{"compound": "rhombohedral KLi₂DyI₆", "space_group": "R3", "method": "r2SCAN+rVV10", "density [g/cm³]": 4.37}
{"compound": "orthorhombic Li₃NbO₄ (trilithium niobate)", "space_group": "Fmm2", "method": "r2SCAN+rVV10", "net moment [μB/atom]": 0.00}
{"compound": "orthorhombic SiS₂ (silicon(IV) sulfide)", "space_group": "Fdd2", "experimental value": "SiS2 (Ibam): density 2020 kg/m³ (298 K), cohesive energy 4.21 eV per atom (heats of formation)", "method": "PBE", "density [g/cm³]": 1.91, "cohesive energy [eV/atom]": 4.21}
{"compound": "orthorhombic LiSrPo₃", "space_group": "Cmcm", "method": "r2SCAN+rVV10", "net moment [μB/atom]": 0.00}
{"compound": "monoclinic ZrSe₂S", "space_group": "P2₁/m", "method": "r2SCAN+rVV10", "net moment [μB/atom]": 0.00}
{"compound": "rhombohedral perovskite caesium germanium iodide", "experimental value": "band gap 1.6 eV", "method": "HSE06", "calculated band gap [eV]": 1.09}
{"compound": "AlB2-type yttrium diboride", "experimental value": "density 5.05 g/cm³ (AlB2 type, calculated from lattice parameters)", "method": "r2SCAN", "density [g/cm³]": 5.04, "energy above competing phases [meV/atom]": -5, "cohesive energy [eV/atom]": 6.13, "states at Fermi level [per eV per atom]": 0.28}
{"compound": "trigonal AlBPSb", "space_group": "P3m1", "system": "6 GPa", "method": "PBEsol", "remark": "doubtful", "mean electron mass [m_e]": 0.26}